DFT results

When tetragonal triuranium silicide ((100)-plane biaxial strain: +3.6%, cell clamped out of plane) is calculated with GAM, the density of states within about 0.2 eV of the Fermi level is 2.820 states/eV per atom. When the tin bismuth antimonide SnBiSb2 [No. 123] is calculated with r2SCAN+rVV10, the unscreened plasma energy of free electrons is 8.46 eV, the least unscreened plasma energy over polarisations is 8.20 eV, the lowest plasmon is 5.11 eV, the plasmonic quality −ε1/ε2 at 633 nm is 2.5, the sunlight absorbed by an opaque piece is 10 % and the daylight through a 10 nm film is 17 %. When amorphous 81.7SiO2–12.4P2O5–5.9Al2O3 (mol%) is calculated with r2SCAN+rVV10 (remark: a learned potential made the glass; this method failed its lab check; its conductivities tend to be low), the Allen-Feldman thermal conductivity at 300 K is 0.901 W/(m K) and the thermal diffusivity at 300 K is 0.525 mm²/s. When PtNi2Co3 intermetallic [No. 123] (in the PtNi2Al3 lattice) is calculated with r2SCAN meta-GGA (remark: without LO-TO splitting), the highest zone-center phonon is 233 cm⁻¹. When SrMgSn intermetallic [No. 62] is calculated with r2SCAN+SOC (remark: The undoped crystal's own electrons and holes change the coefficient by 10 μV/K or more up to 10¹⁹ per cm³ at 300 K, up to 10²⁰ at 600 K and up to 10²⁰ at 900 K, and the second set's often at heavier doping and lower temperature too. Those values, of which some even have their sign reversed, hang on the overlap, and on giving electrons and holes the same relaxation time. r2SCAN can close a real gap. HSE06 gives these bands no gap), the undoped Seebeck coefficient with scattering by density of states (300 K) is 39 μV/K, the undoped Seebeck coefficient with scattering by density of states (600 K) is 26 μV/K and the undoped Seebeck coefficient with scattering by density of states (900 K) is 28 μV/K. When Sc3Sb2S [No. 164] is calculated with r2SCAN meta-GGA, the reflectance (450 nm) is 39 %, the reflectance (550 nm) is 42 %, the reflectance (633 nm) is 44 % and the reflectance (650 nm) is 45 %. We ran HSE06+SOC on holes in the valence band of CsTa(PO4)2 [No. 12] (remark: The holes are so heavy that they may hop rather than move in bands, which the calculation assumes) and found that its Seebeck coefficient at 600 K (doping 1e+18 per cm³) is 784 μV/K, its Seebeck coefficient at 600 K (doping 1e+19 per cm³) is 586 μV/K, its Seebeck coefficient at 600 K (doping 1e+20 per cm³) is 388 μV/K and its Seebeck coefficient at 600 K (doping 1e+21 per cm³) is 193 μV/K. We ran r2SCAN meta-GGA on Zr3PdZn3 intermetallic [No. 44] and found that its elastic constant (C11) is 140 GPa, its elastic constant (C12) is 86.9 GPa, its elastic constant (C13) is 79.2 GPa, its elastic constant (C22) is 182 GPa, its elastic constant (C23) is 99.4 GPa and its elastic constant (C33) is 201 GPa. When the beryllium gallium telluride BeGa2Te4 [No. 82] is calculated with r2SCAN shifted to the HSE06 gap+SOC, the refractive index at long wavelengths is 2.97, the electronic permittivity is 8.82, the refractive index at 589 nm is 3.48, the birefringence at long wavelengths is 0.043, the birefringence at 589 nm is 0.083 and the onset of direct absorption at 1 per μm is 2.18 eV. We ran DFT (PBEsol) on Ga3Ge [Fm-3m] and found that its lowest optical phonon at the zone centre (negative if imaginary) is 92.65 cm⁻¹. We ran PET-OMat-S (machine-learned potential) on sodium ozonide [No. 4] (ε = +1% along [001], all other strain components zero) and found that its lowest optical phonon at the zone centre (negative if imaginary) is 87.80 cm⁻¹. We ran r2SCAN meta-GGA on Ga 2p core-level photoemission in ordered In0.75Ga0.25N [No. 8] (reference: gallium, in space group 64) and found that its binding energy from the valence band top is 1115.77 eV, its binding energy shift is -0.63 eV, its initial state part of the shift is -1.91 eV and its screening part of the shift is 1.28 eV. When Nb12IrPt3 intermetallic [No. 47] is calculated with r2SCAN meta-GGA, the reflectance (450 nm) is 68 %, the reflectance (550 nm) is 66 %, the reflectance (633 nm) is 66 % and the reflectance (650 nm) is 66 %. When YTiFe10 intermetallic [No. 47] is calculated with r2SCAN meta-GGA, the magnetic moment is 1.93 μB per atom. When a (0001)-oriented surface of NdAuSn intermetallic [No. 186] (terminated by Au over Sn and, on the other side, terminated by Nd over Sn) is calculated with r2SCAN meta-GGA, the mean surface energy is 1.29 J/m² and the mean tensile surface stress averaged over directions is 0.7 N/m. We ran WC on the magnesium zinc oxide MgZn2O3 [No. 164] ((0001)-plane biaxial strain: +1.6%, cell clamped out of plane) and found that its energy relative to the unstrained cell is 6.008 meV/atom and its mean in-plane stress, positive in tension is 6.339 GPa. When ScBi2S4 [R-3m] (on the lattice of ScBi2Se4) is calculated with r2SCAN meta-GGA (remark: doubtful: a control may not isolate what it is meant to, or may not be quite as described), the density of states within about 0.2 eV of the Fermi level is 0.719 states/eV per atom. We ran r2SCAN meta-GGA on TlSmMo2O8 [Pbcn] and found that its electron density of states mass is 1.9 m_e, its effective density of conduction states at 300 K is 6.7e+19 per cm³, its distance to the next conduction band is 0.00 eV, its hole mass is 4.3 m_e, its hole density of states mass is 7.2 m_e and its effective density of valence states at 300 K is 4.8e+20 per cm³. When Mg3MnFe4Mo4O16 [Cm] is calculated with r2SCAN+U, the largest atomic moment is 4.00 μB, the magnetisation is 0.33 T and the lead of parallel spins over the best other order is -200 meV per magnetic atom. When Pt5Al3 intermetallic [No. 55] is calculated with BEEF-vdW, the volume is 15.0 Å³ per atom. When LiAgPtCl6 [P-31c] is calculated with HSE06 hybrid DFT, the calculated band gap is 2.51 eV. We ran r2SCAN meta-GGA on Mg3InN3 [P2/m] and found that its magnetic moment is 0.00 μB per atom. We ran LAK on the hafnium niobium sulfide HfNbS4 [No. 10] (remark: doubtful: it includes the strain energy of another functional's geometry) and found that its formation energy is -1.44 eV per atom. When CsCl-type ZrRu is calculated with vdW-DF-cx, the magnetic moment is 0.00 μB per atom.